Computed values

SnGa₂MnO₆ (P6̄m2) / PBE (remark: another spin order may be lower) / total spin moment: 3.76 μB/formula unit
Ni₂CoFe₂ (I4mm) / PBEsol (remark: doubtful; another spin order may be lower) / total spin moment: 7.57 μB/formula unit
zircon-type VSmO₄ / r²SCAN (remark: 4f moments left out) / total spin moment: 0.00 μB/formula unit
Ga₂Cu₂Pa (I4/mmm) / r²SCAN / total spin moment: 0.00 μB/formula unit